Crystal, Space group, System, Functional, Remark, Result
beta-niobium(V) oxynitride, -, C_N, r²SCAN with HSE06 band edges, further charges may be stable, emission width at 300 K (electron capture at charge 0) 0.40 eV
ScAl7N8, #8, "V_Al, position 2a, x/a = 0.51, y/b = 0, z/c = 0.01", r²SCAN with HSE06 band edges, further charges may be stable, emission width at 300 K (electron capture at charge -2) 0.59 eV
Ba2Si5N8, #31, Si_i, r²SCAN with HSE06 band edges, further charges may be stable, emission width at 300 K (electron capture at charge +4) 0.59 eV
FeAsS, P21/c, Cl on S's site, r²SCAN with HSE06 band edges, -, emission width at 300 K (hole capture at charge 0) 0.23 eV
MgGa2GeN4, #121, V_Mg, r²SCAN with HSE06 band edges, -, emission width at 300 K (electron capture at charge -1) 0.49 eV
1T-hafnium disulphide, #164, Ta_Hf, r²SCAN+rVV10 with HSE06 band edges, -, emission width at 300 K (hole capture at charge 0) 0.30 eV
Ba3Al2F12, #58, "O_F, Wyckoff position 4f (0, 0.5, 0.37)", r²SCAN with HSE06 band edges, -, emission width at 300 K (electron capture at charge 0) 0.92 eV
2H-WSe2, P63/mmc, Re on W's site, r²SCAN+rVV10 with HSE06 band edges, -, emission width at 300 K (hole capture at charge 0) 0.26 eV